First-principles data

## rock-salt HfC in Fm3̄m
r²SCAN results
electron-phonon coupling constant λ: 0.194
electrons' mean free path at 300 K: 23.61 nm

## BiPaO₄ (011̄2) surface in R3̄m
r²SCAN results
surface energy: 0.70 J/m2

## Cu₄HgF₁₂ in Immm
r²SCAN results
field gradient Vzz (Cu): -12.0 ×10²¹ V/m²
field gradient's asymmetry (Cu): 0.16
quadrupole coupling size (Cu): 63.9 MHz
highest NQR line (Cu): 32.1 MHz

## Pd₂AgAu₅ in Pbam
r²SCAN results
field gradient Vzz (Pd): -0.70 ×10²¹ V/m²
field gradient's asymmetry (Pd): 0.40
quadrupole coupling size (Pd): 11.1 MHz
highest NQR line (Pd): 3.24 MHz
field gradient Vzz (Ag): 0.87 ×10²¹ V/m²
field gradient's asymmetry (Ag): 0.43

## C₁₂H₁₂CdN₁₂ in P1̄
r2SCAN+rVV10 results
electrons per atom (filled shells, H 1s): 0.7
band centre from the valence band top (filled shells, H 1s): -5.52 eV

## Sc₆C₂PS₃ in C2/m
r²SCAN results
elastic constant (C46): 12.3 GPa

## ordered BaTe₀.₅S₀.₅ in P6₃/mmc
r2SCAN+rVV10 results
field gradient Vzz (S): -0.66 ×10²¹ V/m²
field gradient's asymmetry (S): 0.00
quadrupole coupling size (S): 1.10 MHz
highest NQR line (S): 0.552 MHz

## LaMnPdSi₂ in I4̄m2
r²SCAN results
field gradient Vzz (La): 0.36 ×10²¹ V/m²
field gradient's asymmetry (La): 0.00
quadrupole coupling size (La): 1.79 MHz
highest NQR line (La): 0.383 MHz
field gradient Vzz (Mn): 0.04 ×10²¹ V/m²
field gradient's asymmetry (Mn): 0.00

## ordered MgSe₀.₇₅S₀.₂₅ (112̄0) surface in R3m
r²SCAN results
remark: on (11−20), next to Mg and S
barrier to splitting adsorbed H2 in r2SCAN: 1.41 eV
barrier to splitting gaseous H2 in r2SCAN: 1.276 eV
energy of H2's fragments side by side in r2SCAN: 1.24 eV
transition-state energy for splitting H2 in r2SCAN: 1.28 eV

## ordered In₀.₄Ga₀.₆As in Imm2
revPBE0 results
theoretical smallest direct gap: 1.372 eV
measured: In0.4Ga0.6As (alloy, F-43m): band gap = 0.9 eV (polycrystal, direct, n-type, extrapolated to 0 K, optical absorption)

## HfSi on AlP(001)
r²SCAN results
interface energy: 1.20 J/m²

## Hf₄InC₂Se in P6̄m2
r²SCAN results
mean Bader charge (Hf): 1.71 e
mean Bader charge (In): -0.94 e
mean Bader charge (C): -2.30 e
mean Bader charge (Se): -1.31 e

## Ag₂CdSiS₄ in Pc
r²SCAN results
bulk modulus: 60 GPa

## Co₂AsTe₂ in P6₃/mmc, free-standing 2D crystal, 1 monolayer
r2SCAN+rVV10 results
cleavage energy: 0.40 J/m2

## ordered Ga₀.₅Al₁.₅O₃ in R3̄, holes in the valence band
r2SCAN + SOC results
highest power factor over relaxation time (300 K): 26 ×10¹⁰ W/(m K² s)
highest power factor over relaxation time (900 K): 36 ×10¹⁰ W/(m K² s)

## Ca(H₂PO₂)₂ in C2/c
r2SCAN+rVV10 and r2SCAN results
electron Frohlich coupling: 5.53
hole Frohlich coupling: 6.22
mean longitudinal polar phonon: 50 meV

## HgBeTe₂ in I4̄2d, neutral beryllium monovacancy, Be-rich growth conditions
r2SCAN+rVV10 results
formation energy: 1.94 eV

## CaMgGe in Pnma, cobalt incorporated on the magnesium sublattice
r2SCAN with HSE06 band edges results
remark: further charges may be stable
unpaired electrons (charge -1): 2

## Y₃Mg₃Ir₂Cu in P6̄2m
r²SCAN results
field gradient Vzz (Y): 5.27 ×10²¹ V/m²
field gradient's asymmetry (Y): 0.58
field gradient Vzz (Mg): -0.63 ×10²¹ V/m²
field gradient's asymmetry (Mg): 0.31
quadrupole coupling size (Mg): 3.05 MHz
highest NQR line (Mg): 0.899 MHz

## YHf₂Zn₉ in R3̄m
r²SCAN results
remark: metallic, and in good metals electrons carry most of the heat
bulk over shear modulus: 1.75
longitudinal sound speed: 4.63 km/s
transverse sound speed: 2.63 km/s
mean sound speed: 2.93 km/s
Debye temperature: 344 K
minimum lattice thermal conductivity: 0.86 W/(m K)

## NbPt₅Pd₂ in I4/mmm, neutral platinum monovacancy (next to 4 Nb and 8 Pt), supercell of 32 atoms
r²SCAN results
mean outward shift of the defect site's first shell of neighbours: -0.068 Å
largest shift of a host atom: 0.073 Å

## NiZn₂Si in I4/mmm, in the NiCu₂Si lattice
HSE06 results
theoretical band gap: 0.00 eV

## La₄NiPt₃Sn₂ in Cm
vdW-DF-cx results
density of states within about 0.4 eV of the Fermi level: 0.669 states/eV per atom

## crystalline W3Ru on amorphous Al2O3
r²SCAN results
remark: a learned potential made the glass; this method failed its lab check
effective work function: 4.555 eV

## Hf₃Ti₃GeSi₂ in P6̄2m
LDA results
volume: 16.5 Å³/atom

## Pd2PtSi in Fmmm
r²SCAN results
reflectance (450 nm): 53 %
reflectance (550 nm): 59 %
reflectance (633 nm): 61 %
reflectance (650 nm): 61 %

## Ca2Au3Zn in Cm
r²SCAN results
elastic constant (C11): 91.4 GPa
elastic constant (C12): 67.0 GPa
elastic constant (C13): 53.0 GPa
elastic constant (C22): 115 GPa
elastic constant (C23): 61.4 GPa
elastic constant (C33): 94.8 GPa

## diamond cubic Si in Fd-3m, vacancy of Si next to interstitial Li
r²SCAN results
binding energy (positive if they attract) (v_Si(0) + Li_i(+1) → v_Si–Li_i(+1)): 0.61 eV

## wurtzite ZnTe
PBEsol results
elastic Debye temperature: 222.8 K
measured: ZnTe (zincblende, F-43m): Debye temperature = 223 K (from elastic constants, low-temperature limit)

## RuRh₄Al₅ in P4/mmm
r²SCAN results
interband ε2 (0.5 eV): 45
interband ε2 (0.75 eV): 23
interband ε2 (1 eV): 21
interband ε2 (1.25 eV): 22
interband ε2 (1.5 eV): 20
interband ε2 (2 eV): 15

## KN₃ in P4/mmm
PBEsol results
lowest optical phonon at the zone centre (negative if imaginary): 84.89 cm⁻¹
mean electronic relative permittivity: 2.480
long-wavelength refractive index (mean over directions): 1.575
birefringence (extraordinary less ordinary index): 0.423
measured: KN3 (I4/mcm): electronic permittivity = 2.3, size of the birefringence = 0.14 (at 589 nm, approximate value)

## CaIr₂GaSi, film, in (100) orientation,, thickness ≈ 8 Å, indices referred to the ordered cell
r²SCAN results
work function: 4.16 eV